Ba3Pd4As4 in Pmmm was studied in r2SCAN meta-GGA, where its mean Bader charge (Ba) equals 1.31 e, its mean Bader charge (Pd) equals -0.40 e and its mean Bader charge (As) equals -0.59 e.

Within r2SCAN meta-GGA, Sr2IrAl2 in R-3m is found to have a field gradient Vzz (Al) of 4.36 ×10²¹ V/m², a field gradient's asymmetry (Al) of 0.00, a quadrupole coupling size (Al) of 15.4 MHz and a highest NQR line (Al) of 4.63 MHz.

Mg2Hg2Zn3Te7 in R3m was studied in PET-OMat-S (machine-learned potential), where its bulk modulus equals 37 GPa.

Within r2SCAN+SOC, CuBiSb in I4mm (remark: doubtful) is found to have a density of states within about 0.2 eV of the Fermi level of 0.469 states/eV per atom and a mean Fermi velocity of 8.428 10⁵ m/s.